First-principles data

Calculations on rhombohedral CuScO2 (R-3m, rhombohedral) (on the lattice of CuInO2) with GGA-PBEsol yield an avg. NN distance rNN of 1.937 Å and a mean Sc-site bond distance (CN = 6) of 2.168 Å.

With r2SCAN with independent particles and HSE06's gap, at 1064 nm, we obtain for tetragonal K2AgPS4 (I-4, tetragonal) (gap: HSE06, wavelength: 1064, thickness: 500) a refractive index at 1064 nm (for photon energies below the direct gap) of 2.10 and an optical birefringence at λ = 1064 nm (provided ħω is below the direct bandgap) of 0.107.

Calculations on tetragonal CaCuSnF (P4/nmm, tetragonal) with r²SCAN yield a net spin moment of 0.00 μB/atom.

Calculations on cubic InB3N4 (P-43m, cubic) (+1.5% biaxial strain in the (001) plane, other dimensions held) with GW (G0W0 from PBE) yield a computed E_gap of 4.35 eV.